Within HSE06 + SOC, Hg2CdTe2Se (Cmc21) is found to have an a-axis electrical conductivity per relaxation time σ/τ of the undoped material at room temperature of 0.0082 ×10¹⁸ per Ω m s, an a-axis electrical conductivity per relaxation time σ/τ of the undoped material at 600 K of 0.23 ×10¹⁸ per Ω m s, an a-axis electrical conductivity per relaxation time σ/τ of the undoped material at 900 K of 0.80 ×10¹⁸ per Ω m s, an undoped electrical conductivity over relaxation time along the b axis at room temperature of 0.0075 ×10¹⁸ per Ω m s, an undoped electrical conductivity over relaxation time along the b axis at 600 K of 0.21 ×10¹⁸ per Ω m s and an undoped electrical conductivity over relaxation time along the b axis at 900 K of 0.75 ×10¹⁸ per Ω m s.
Within r2SCAN meta-GGA, HfMnRh2 (P4/mmm) is found to have a volume of 15.8 Å³/atom.